DFT results

the study of adsorption in HSE06+D4 (starting from r2SCAN's structures) run on (110) orthorhombic Mg2ZnO3 surface (No. 36), slab: large (remark: at this coverage) finished: adsorption energy of hydrogen from HSE06 with the D4 dispersion correction = 0.828 eV